First-principles data

Within r2SCAN meta-GGA, Nb8La3O24 (space group C2/m) is found to have a conventional cell volume of 981.4 Å³, a number of formula units Z of 2 and a volume per atom of 14.02 Å³. Al4AsSb3 (space group R3m) was studied in r2SCAN meta-GGA, where its conventional cell volume (hexagonal axes) equals 666.6 Å³ and its number of atoms in the cell equals 24. Within MACE-MPA-0 (machine-learned potential), Mg2CaSb2 (space group P-3m1) is found to have a conventional cell volume of 144.7 Å³, a number of atoms in the cell of 5 and a volume per atom of 28.95 Å³. Within PET-MAD-S 1.6 (machine-learned potential), TiCu2BeTe4 (space group I-4) is found to have a conventional cell volume of 417.8 Å³, a number of atoms in the cell of 16 and a volume per atom of 26.12 Å³. Within r²SCAN+D3(BJ), Sn2Al3IrScY2 (space group Amm2) is found to have a conventional cell volume (18 atoms) of 372.7 Å³. Within AM05, MoNb2TaP4 (space group Pmm2) is found to have a conventional cell volume (Z = 1) of 121.2 Å³ and a volume per atom of 15.14 Å³. Within r2SCAN meta-GGA, VAcO4 (space group I41/amd) is found to have a conventional cell volume (24 atoms) of 392.2 Å³. Co2CaBa3O8 (space group P-3m1) was studied in DFT (PBEsol) (remark: not the ground state), where its conventional cell volume equals 221.8 Å³ and its number of atoms in the cell equals 14. Within LDA+U, CdI2-type VCl2 (space group P-3m1) (remark: not the ground state) is found to have a conventional cell volume (3 atoms) of 62.05 Å³ and a volume per atom of 20.68 Å³. Within r²SCAN+U, ZnMnF6 (space group R-3) is found to have a conventional cell volume (hexagonal axes) of 280.6 Å³, a number of formula units Z of 3 and a volume per atom of 11.69 Å³. CsCl-type MgPd (space group Pm-3m) was studied in r2SCAN meta-GGA, where its conventional cell volume (2 atoms) equals 31.35 Å³ and its volume per atom equals 15.68 Å³. Within PET-OMat-S (machine-learned potential), GaInAs2 (space group Aem2) is found to have a conventional cell volume (32 atoms) of 851.1 Å³.